Cu2 In1 O4 Y1 (space group P-3m1) by DFT-r2SCAN -> vibrational entropy (50 K) 20.8 J/(mol K), vibrational entropy (100 K) 60.8 J/(mol K), vibrational entropy (200 K) 135.2 J/(mol K), vibrational entropy (298 K) 194.4 J/(mol K), vibrational entropy (600 K) 317.6 J/(mol K), vibrational entropy (1000 K) 416.0 J/(mol K)
P1 Pt1 Ta4 (space group P4/mcc), element: Pt by r2SCAN, harmonic, at constant volume -> harmonic heat capacity at 298 K by r2SCAN 140.4 J/(mol K)
Rh1 Si1 V6 (space group Pm-3) by DFT-r2SCAN -> energy above hull 23 meV/atom, cohesive energy 5.18 eV/atom, states at Fermi level 1.14 per eV per atom, unenhanced Sommerfeld coefficient 21.52 mJ/(mol K²), density 6.93 g/cm³
Pr5 Sn3 (space group P6_3/mcm) by DFT-r2SCAN -> energy above hull 0.0 meV/atom, states at Fermi level 0.72 per eV per atom, unenhanced Sommerfeld coefficient 13.52 mJ/(mol K²), density 6.67 g/cm³, net moment without 4f moments 0.69 μB per formula unit, formation energy with spin-orbit coupling -0.804 eV/atom
Bi1 Cu6 Sb1 Se8 (space group Amm2), ε_biax = +3.6% in the (001) plane by PBEsol+DMFT (remark: doubtful: differences from other cells or methods may come from unequal k-meshes, smearings or other settings) -> electronic heat capacity coefficient γ 21.50 mJ/(mol K²)
ScPd2Cu3 (space group C2/c) by DFT-r2SCAN -> energy above hull 101 meV/atom, cohesive energy 4.37 eV/atom, states at Fermi level 0.38 per eV per atom, unenhanced Sommerfeld coefficient 5.34 mJ/(mol K²), density 8.83 g/cm³
palladium monoselenide (PdSe) (space group P4_2/mmc) by DFT-r2SCAN -> energy above hull 34 meV/atom, cohesive energy 3.67 eV/atom, states at Fermi level 0.19 per eV per atom, unenhanced Sommerfeld coefficient 0.92 mJ/(mol K²), density 7.04 g/cm³ [experimental value: PdSe (P42/m): density = 7.8 g/cm³]
spinel magnesium orthogermanate (Mg2GeO4) by DFT-r2SCAN -> isochoric heat capacity (50 K) 5.6 J/(mol K), isochoric heat capacity (100 K) 32.2 J/(mol K), isochoric heat capacity (200 K) 88.9 J/(mol K), isochoric heat capacity (298 K) 123.2 J/(mol K), isochoric heat capacity (600 K) 158.2 J/(mol K), isochoric heat capacity (1000 K) 168.7 J/(mol K)
Ti6O (space group P-31m) by PBEsol+DMFT -> electronic heat capacity coefficient γ 13.524 mJ/(mol K²)
Al2 Sb1 Ti5 (space group I4/mcm) by DFT-r2SCAN -> energy above hull 75 meV/atom, cohesive energy 4.54 eV/atom, states at Fermi level 0.84 per eV per atom, unenhanced Sommerfeld coefficient 15.84 mJ/(mol K²), density 4.95 g/cm³, formation energy with spin-orbit coupling -0.394 eV/atom
CaFeSi2 (space group Cmcm), on the lattice of CaFeGe2 by PBEsol+DMFT -> electronic heat capacity coefficient γ 21.376 mJ/(mol K²)
Co2 Pd8 Pt1 (space group C2/m), using the Co2PtNi8 cell parameters by PBEsol+DMFT -> electronic heat capacity coefficient γ 112.6 mJ/(mol K²)